| Compound | System | Theory | Result |
|---|---|---|---|
| AuCu3-type YPt3 | (001) plane strained biaxially by +2%, remaining dimensions unchanged | r²SCAN | density of states within about 0.2 eV of the Fermi level 0.698 states/eV per atom; mean Fermi velocity 4.069 10⁵ m/s; Drude plasma energy (mean over directions) 4.930 eV; Drude plasma energy (in the basal plane) 4.866 eV; Drude plasma energy (along c) 5.056 eV; resistivity times mean free path, ρλ (mean over directions) 11.37 10⁻¹⁶ Ω m² |
| hexagonal molybdenum monophosphide | - | PW91 | density of states within about 0.2 eV of the Fermi level 0.408 states/eV per atom; mean Fermi velocity 5.971 10⁵ m/s |